| Crystal | Space group | Theory | Remark | Result |
|---|---|---|---|---|
| ThCr2Si2-type Co2LaSi2 | I4/mmm | DFT-r2SCAN | - | conventional cell volume 162.1 Å³; number of formula units Z 2 |
| GeIn2S | R3m | DFT-PBE | - | unit cell volume (hexagonal axes, 12 atoms) 356.4 Å³ |
| GeNbTa | Fmmm | DFT (LDA) | - | unit cell volume (24 atoms) 389.0 Å³ |
| simple cubic tin | - | CHGNet 0.3.0 (machine-learned potential) | - | cell volume 31.15 Å³; number of atoms in the cell 1; volume per atom 31.15 Å³ |
| C2GaMgV4 | P-6m2 | r2SCAN+D3(BJ)-ATM | - | unit cell volume 98.73 Å³; number of atoms in the cell 8 |
| HfTe2 (hafnium ditelluride) | P-3m1 | PBE+D3(BJ) | - | unit-cell volume (Z = 1) 85.62 Å³ |
| Y2AlInO6 | Cm | vdW-DF2 | - | unit cell volume 819.0 Å³; number of formula units Z 6 |
| BrCl4Na5 | I4/mmm | DFT-r2SCAN | - | unit cell volume 459.0 Å³; number of formula units Z 2 |
| AlC2Zr | R-3m | DFT-PBEsol | - | cell volume V (hexagonal axes, Z = 3) 135.6 Å³ |
| In4SeS3 | P3m1 | DFT (LDA) | - | unit cell volume 204.6 Å³; number of atoms in the cell 8; volume per atom 25.57 Å³ |
| Ag16Cd7Ge8NbSe24Te8 | Cm | r2SCAN+rVV10 | - | cell volume V (128 atoms) 3491 Å³; volume per atom 27.27 Å³ |
| AuInLi2 | F-43m | PET-OMAD-S (machine-learned potential) | - | unit cell volume (16 atoms) 266.4 Å³ |
| AlRe8Ti3 | P3m1 | DFT-PBEsol | - | conventional cell volume 190.1 Å³; number of formula units Z 1 |
| AgCa6Pd3 | P21/m | DFT-r2SCAN | - | unit cell volume 558.6 Å³; number of atoms in the cell 20 |
| Be2GaGe2N5 | Cmc21 | DFT-r2SCAN | - | volume of the unit cell (40 atoms) 386.0 Å³ |
| ClIMn | Pmmn | r2SCAN+rVV10 | - | unit cell volume (6 atoms) 178.3 Å³ |
| cubic potassium cadmium fluoride | - | PBEsol+D3 | - | unit cell volume (Z = 1) 82.53 Å³ |
| HBr phase III | Cmc21 | r2SCAN+D3(BJ) | doubtful | unit-cell volume 175.7 Å³; number of atoms in the cell 8 |
| CuLaO4Y | Aem2 | DFT-PBE | - | volume of the conventional unit cell (Z = 4) 372.5 Å³; volume per atom 13.30 Å³ |
| GdLu4O12Y3 | Pm | SevenNet-0 (machine-learned potential) | - | unit cell volume (Z = 1) 274.3 Å³ |
| Ca5MgLa4 | P2/m | DFT-PBEsol | - | conventional cell volume (10 atoms) 359.9 Å³ |
| S5SeSn6 | Amm2 | optB88-vdW | - | unit cell volume (Z = 2) 624.6 Å³ |
| Al5MgNi | P2/m | DFT-r2SCAN | - | unit cell volume (Z = 2) 225.7 Å³; volume per atom 16.12 Å³ |
| Ca3CoO12Tc4 | Pm | r2SCAN+U | - | conventional cell volume 225.8 Å³; number of atoms in the cell 20 |
| fluorite-type platinum dialuminide | Fm-3m | MEAM (force field) | - | volume of the unit cell (Z = 4) 211.4 Å³; volume per atom 17.62 Å³ |
| C15 Co2Ta | - | PBE+D3 | - | cell volume (Z = 8) 295.9 Å³ |
| N2RuW | P3m1 | DFT-r2SCAN | doubtful: it relaxed to a cell whose proportions differ from the given one's by over 8% | unit cell volume 47.22 Å³; number of atoms in the cell 4 |
| AgAlO2 (silver aluminate) | I-42d | MACE-MPA-0 (machine-learned potential) | - | unit cell volume 211.1 Å³; number of formula units Z 4; volume per atom 13.19 Å³ |
| FNiO2 | C2221 | DFT-HSE06 | - | cell volume V 155.5 Å³; number of atoms in the cell 16; volume per atom 9.719 Å³ |
| AuCrTe4 | P2/m | DFT-HSE06 | not the ground state | conventional cell volume 171.8 Å³; number of formula units Z 1 |
| CaSr5Zn4 | P4/mmm | DFT-r2SCAN | - | volume of the conventional unit cell 330.4 Å³; number of formula units Z 1 |
| Ba2O6PbSn | P4/mmm | PET-MAD-S 1.6 (machine-learned potential) | - | cell volume 149.9 Å³; number of formula units Z 1; volume per atom 14.99 Å³ |